Task: estimate the r²SCAN result for the Y-Cu-Ga compound Y2CuGa3 (space group Fmmm).
Answer: ω_p 4.14 eV, RMS Fermi velocity 5.32 ×10⁵ m/s, product of resistivity and mean free path 16.3 ×10⁻¹⁶ Ω m², lowest free-carrier plasma energy 3.87 eV, maximum plasma frequency 4.56 eV and ρ × λ (best axis) 12.7 ×10⁻¹⁶ Ω m²

Q: What does r²SCAN give for the Ag-Au-Bi compound AgAu14Bi (space group P4/mmm)?
A: The ω_p is 5.73 eV, the RMS Fermi velocity is 9.05 ×10⁵ m/s, the product of resistivity and mean free path is 14.3 ×10⁻¹⁶ Ω m², the lowest free-carrier plasma energy is 5.35 eV, the maximum plasma frequency is 5.91 eV and the ρ × λ (best axis) is 13.7 ×10⁻¹⁶ Ω m².

Q: What does r²SCAN give for the Pd-Pt-Au compound PdPtAu (space group P3m1)?
A: The ω_p is 6.40 eV, the RMS Fermi velocity is 4.80 ×10⁵ m/s, the product of resistivity and mean free path is 7.00 ×10⁻¹⁶ Ω m², the lowest free-carrier plasma energy is 5.87 eV, the maximum plasma frequency is 6.65 eV and the ρ × λ (best axis) is 6.18 ×10⁻¹⁶ Ω m².

Q: What does r²SCAN give for the chromium platinum nitride Cr3PtN (space group P-4m2)?
A: The ω_p is 2.29 eV, the RMS Fermi velocity is 1.78 ×10⁵ m/s, the product of resistivity and mean free path is 18.3 ×10⁻¹⁶ Ω m², the lowest free-carrier plasma energy is 1.56 eV, the maximum plasma frequency is 2.58 eV and the ρ × λ (best axis) is 14.9 ×10⁻¹⁶ Ω m².

Q: What does r²SCAN give for Sr3Zn9Al2 (space group Immm)?
A: The ω_p is 4.05 eV, the RMS Fermi velocity is 5.94 ×10⁵ m/s, the product of resistivity and mean free path is 19.7 ×10⁻¹⁶ Ω m², the lowest free-carrier plasma energy is 3.29 eV, the maximum plasma frequency is 4.93 eV and the ρ × λ (best axis) is 13.3 ×10⁻¹⁶ Ω m².

Q: What does r²SCAN give for PtAg8Au2 (space group Immm)?
A: The ω_p is 6.15 eV, the RMS Fermi velocity is 9.79 ×10⁵ m/s, the product of resistivity and mean free path is 13.4 ×10⁻¹⁶ Ω m², the lowest free-carrier plasma energy is 5.80 eV, the maximum plasma frequency is 6.66 eV and the ρ × λ (best axis) is 12.0 ×10⁻¹⁶ Ω m².

Task: estimate the r²SCAN result for the Eu-Pd-Zn compound EuPdZn (space group Pnma).
Answer: ω_p 3.65 eV, RMS Fermi velocity 4.44 ×10⁵ m/s, product of resistivity and mean free path 18.4 ×10⁻¹⁶ Ω m², lowest free-carrier plasma energy 3.29 eV, maximum plasma frequency 4.16 eV and ρ × λ (best axis) 14.5 ×10⁻¹⁶ Ω m²

Q: What does r²SCAN give for SrNi4Sb12 (space group Im-3)?
A: The ω_p is 3.66 eV, the RMS Fermi velocity is 4.13 ×10⁵ m/s and the product of resistivity and mean free path is 16.8 ×10⁻¹⁶ Ω m².